{"formula": "manganese cobalt silicide MnCoSi", "sg": "#62", "xc": "DFT (PBEsol)", "magnetic moment [μB per formula unit]": 2.65}
{"formula": "magnesium mercury zinc selenide MgHgZn2Se4", "sg": "#121", "xc": "r2SCANh", "net moment m per formula unit [μB]": 0.00}
{"formula": "LiCuO2", "sg": "I41/amd", "xc": "r2SCAN+U", "magnetic moment per formula unit [μB]": 0.00}
{"formula": "rubidium tantalum niobium oxide RbTaNb2O8", "sg": "#1", "xc": "r2SCAN+rVV10", "magnetic moment [μB per formula unit]": 0.00}
{"formula": "Y2MnCoSi2C", "sg": "#8", "xc": "r2SCAN meta-GGA", "total magnetic moment [μB/formula unit]": 0.00}
{"formula": "strontium technetium nitride Sr3TcN3", "sg": "#176", "xc": "DFT (PBEsol)", "remark": "the magnetic order is undecided", "net magnetic moment [μB per formula unit]": 1.1}
{"formula": "gadolinium gold antimonide Gd3Au3Sb4", "sg": "#220", "xc": "PBE+U", "magnetic moment [μB/formula unit]": 0.00}
{"formula": "W-Mo compound W2Mo", "sg": "#164", "xc": "r2SCAN meta-GGA", "total spin moment [μB per formula unit]": 0.00}
{"formula": "CdI2-type VI2", "sg": "#164", "xc": "DD-RSH-CAM", "remark": "other calculations of this phase find no net moment", "magnetic moment [μB per formula unit]": 3.0}
{"formula": "Nd-Rh-Zn compound NdRhZn", "sg": "#62", "xc": "r2SCAN meta-GGA", "remark": "4f moments left out", "net magnetic moment [μB/formula unit]": 0.00}
{"formula": "strontium copper ruthenium fluoride Sr7CuRu8F48", "sg": "#1", "xc": "r2SCAN meta-GGA", "remark": "the magnetic order is undecided", "total magnetic moment per formula unit [μB]": 5.00}
{"formula": "manganese titanium molybdenum oxide Mn2TiMoO6", "sg": "#146", "xc": "r2SCAN+U", "remark": "the magnetic order is undecided", "total spin moment [μB/formula unit]": 0.00}